DFT results

We ran r²SCAN on a neutral missing Ga atom (VGa) in GaAlP₂ (R3m) (under gallium-rich conditions) and found that its defect formation energy is 4.96 eV. We ran HSE06 + SOC on the interface of CdₓMg₁₋ₓS (x = 0.1875) with MgS, (001) orientation, at the in-plane lattice constant of MgS and found that its electron barrier from the first layer into the second is 0.403 eV, its hole barrier from the first layer into the second is 0.248 eV, its calculated first layer's gap is 3.888 eV and its calculated second layer's gap is 4.539 eV. When Pt₂InBi (P-6m2) is calculated with r²SCAN, the plasma frequency is 6.24 eV, the rms Fermi velocity is 9.05 ×10⁵ m/s, the resistivity times mean free path is 12.0 ×10⁻¹⁶ Ω m², the lowest plasma frequency is 4.53 eV, the highest plasma frequency is 6.94 eV and the resistivity times mean free path along best axis is 9.94 ×10⁻¹⁶ Ω m². When MgHfPt₄Zn₂ (P4/mmm) is calculated with r²SCAN, the nearest neighbours (Mg–Pt) is 2.72 Å, the nearest neighbours (Pt–Zn) is 2.72 Å and the nearest neighbours (Hf–Pt) is 2.75 Å. We ran r²SCAN+rVV10 on IrGa₂ (Fm-3m) and found that its energy of formation is -0.41 eV/atom. We ran r²SCAN on La₂ZnSi₃ (Fmmm) and found that its field gradient Vzz (Zn) is 0.36 ×10²¹ V/m², its field gradient's asymmetry (Zn) is 0.43, its quadrupole coupling size (Zn) is 1.05 MHz and its highest NQR line (Zn) is 0.305 MHz. We ran r²SCAN+rVV10 with independent particles and HSE06's gap, where absorption reaches 1 per μm on InAlO₃ (P6₃/mmc) (remark: by direct transitions alone, 0.35 eV above the indirect gap) and found that its photon energy at which absorption reaches 1 per μm is 4.46 eV. We ran HSE on a La substitutional on Hf adjacent to a Sc substitutional on Hf (LaHf–ScHf) in hafnium dioxide (Pca2₁) (remark: the host may rearrange around La_Hf–Sc_Hf(0)) and found that its binding energy (positive if they attract) (between neutral defects) is 1.07 eV. When ScRu₂Ga₂ (P4/mbm) is calculated with r²SCAN, the resistivity times mean free path along worst axis is 22.4 ×10⁻¹⁶ Ω m². When a Hg substitutional on In (HgIn) (site 1 of 2) in Zr₅AgIn₄ (P4/mmm) (1 out of 16) is calculated with SOGGA11, the density of states within about 0.4 eV of the Fermi level is 0.688 states/eV per atom. We ran r²SCAN+rVV10 with HSE06 band edges on C on P's site in Na4HgP2 (R-3m) (in the growth that favours it most) and found that its formation energy with Fermi level at valence band top (charge +1) is 3.57 eV, its formation energy with Fermi level at valence band top (charge 0) is 3.86 eV and its formation energy with Fermi level at valence band top (charge -1) is 5.00 eV. We ran r²SCAN on NaScOsH₆ (F-43m) (cell parameters taken from NaLaOsH₆) and found that its lowest optical phonon at the zone centre (negative if imaginary) is -197.9 cm⁻¹, its mean electronic relative permittivity is 5.781, its long-wavelength refractive index (mean over directions) is 2.404 and its birefringence (extraordinary less ordinary index) is 0.000.